Simulation summary

TASK run on monoclinic Li2YScI8 (lithium yttrium scandium iodide) (C2/m) (remark: doubtful) finished: hole mass (harmonic mean over directions) = 1.224 m_e
DFT (PBEsol) run on monoclinic Hg2Mg4SeTe5 (Cm) finished: hole mass (harmonic mean over directions) = 0.239 m_e
BLYP run on Ba2NbIrO6 (Fm-3m) (remark: doubtful) finished: hole mass (harmonic mean over directions) = 1.902 m_e
DFT (PBEsol) run on tetragonal SrHfO3 (I4/mcm), -0.75% uniaxial strain along [110] (remark: doubtful) finished: hole mass (harmonic mean over directions) = 2.429 m_e
DFT (r2SCAN) run on rhombohedral AlB6Sb7 (R3) finished: hole mass (harmonic mean over directions) = 0.187 m_e
vdW-DF-C09 run on orthorhombic Mg2VO3 (magnesium vanadium oxide) (Immm) (remark: doubtful) finished: hole mass (harmonic mean over directions) = 2.211 m_e
mTASK run on C10H4Cl2N2S (P-1), at 1.5 GPa (remark: doubtful) finished: hole mass (harmonic mean over directions) = 1.715 m_e
DFT (LDA) run on triclinic H46N2O2Si20Zn2 (P-1) (remark: doubtful) finished: hole mass (harmonic mean over directions) = 1.742 m_e
PBEsol+D3(BJ) run on monoclinic caesium nitrite (Cm) (remark: doubtful) finished: hole mass (harmonic mean over directions) = 3.175 m_e
DFT (LDA) run on triclinic In2AlGa3P6 (indium aluminum gallium phosphide) (P1) finished: hole mass (harmonic mean over directions) = 0.198 m_e
DFT (PBEsol) run on monoclinic In2MgSe2Te2 (C2) finished: hole mass (harmonic mean over directions) = 0.219 m_e, shear modulus (Hill average) = 13.79 GPa, Young's modulus (Hill average) = 35.35 GPa, Poisson's ratio (Hill average) = 0.282, longitudinal speed of sound in a polycrystal = 2.998 km/s
DFT (r2SCAN) run on monoclinic Hg2MgSTe2 (Cm) finished: hole mass (harmonic mean over directions) = 0.148 m_e
rSCAN run on tetragonal CsMg4Sb3 (cesium magnesium antimonide) (P4/mmm) finished: hole mass (harmonic mean over directions) = 0.741 m_e
DFT (PBEsol) run on orthorhombic Sr3ZnO4 (strontium zinc oxide) (Cmmm) (remark: doubtful) finished: hole mass (harmonic mean over directions) = 1.130 m_e
DFT (PBEsol) run on rhombohedral Cs2O8PbS2 (R-3m) finished: hole mass (harmonic mean over directions) = 2.814 m_e, shear modulus (Hill average) = 10.95 GPa, Young's modulus (Hill average) = 29.26 GPa, elastic constant C11 = 54.58 GPa, elastic constant C12 = 37.97 GPa, elastic constant C13 = 16.88 GPa
mBJ run on monoclinic SeTe4Zn5 (Cm), +3% [001] uniaxial strain finished: hole mass (harmonic mean over directions) = 0.341 m_e
DFT (PBEsol) run on monoclinic At3CsKRb (C2/m) finished: hole mass (harmonic mean over directions) = 0.875 m_e, shear modulus (Hill average) = 4.53 GPa, Young's modulus (Hill average) = 11.80 GPa, highest zone-centre vibration of the computed cell = 104.5 cm⁻¹, energy of mixing from CsK2At3 and CsRb2At3 in the P-3m1 structure = 1.591 meV/atom, Poisson's ratio (Hill average) = 0.301
DFT (PBEsol) run on monoclinic BeMgN3P (Cm) finished: hole mass (harmonic mean over directions) = 1.224 m_e, shear modulus (Hill average) = 93.77 GPa, Young's modulus (Hill average) = 238.8 GPa, highest zone-centre vibration of the computed cell = 1074 cm⁻¹, energy of mixing from Mg2PN3 and Be2PN3 in the Cmc21 structure = 117.9 meV/atom, Poisson's ratio (Hill average) = 0.273
DFT (r2SCAN) run on triclinic Al3AsGa3P5 (P1) finished: hole mass (harmonic mean over directions) = 0.283 m_e, shear modulus (Hill average) = 52.94 GPa, Young's modulus (Hill average) = 131.9 GPa, energy of mixing from Ga6P5As and Al6P5As in the C2 structure = 3.734 meV/atom, Poisson's ratio (Hill average) = 0.246, Vickers hardness (empirical estimate) = 7.994 GPa
TM run on In3GaTeSe3 (R3m) finished: hole mass (harmonic mean over directions) = 0.261 m_e
r2SCAN+D3(BJ)-ATM run on monoclinic AlAsNa3P (C2/m) (remark: doubtful) finished: hole mass (harmonic mean over directions) = 1.586 m_e
DFT (r2SCAN) run on Li3LuAs2 (P-3m1) finished: hole mass (harmonic mean over directions) = 0.276 m_e
HISS run on rhombohedral LiZnH3 (lithium zinc hydride) (R-3c) finished: hole mass (harmonic mean over directions) = 2.288 m_e, shear modulus (Hill average) = 18.83 GPa, Young's modulus (Hill average) = 45.82 GPa, highest zone-centre vibration of the computed cell = 1719 cm⁻¹, Poisson's ratio (Hill average) = 0.217, longitudinal speed of sound in a polycrystal = 4.477 km/s
EV93 run on KLaBaF6 (P3) (remark: doubtful) finished: hole mass (harmonic mean over directions) = 2.375 m_e
DFT (PBEsol) run on orthorhombic CN4Si2 (Aea2) (remark: doubtful) finished: hole mass (harmonic mean over directions) = 1.953 m_e
DFT (r2SCAN) run on monoclinic CdPb2S2Se (C2/m) finished: hole mass (harmonic mean over directions) = 0.252 m_e, energy relative to the Imm2 order = -1.880 meV/atom
DFT (PBEsol) run on tetragonal AsPSnZn (P-4), 2:2 superlattice finished: hole mass (harmonic mean over directions) = 0.068 m_e
DFT (r2SCAN) run on trigonal AlInW2O8 (aluminum indium tungsten oxide) (P-3m1) (remark: doubtful) finished: hole mass (harmonic mean over directions) = 3.254 m_e
DFT (r2SCAN) run on SrPdP6 (C2/m) (remark: doubtful: the gap is so narrow that the bands may be inverted) finished: hole mass (harmonic mean over directions) = 0.288 m_e
EV93 run on monoclinic AsBa4Cl2Rh (P2/m) (remark: doubtful) finished: hole mass (harmonic mean over directions) = 1.345 m_e
DFT (r2SCAN) run on monoclinic HgMgSSeTe6Zn6 (Cm) finished: hole mass (harmonic mean over directions) = 0.252 m_e, energy of mixing from Mg2Zn6SeSTe6 and Hg2Zn6SeSTe6 in the Cm structure = -2.511 meV/atom
DFT (PBEsol) run on tetragonal BaCaMnO4 (barium calcium manganese oxide) (I4mm), +1.5% strain along [001], no Poisson relaxation (remark: doubtful) finished: hole mass (harmonic mean over directions) = 1.732 m_e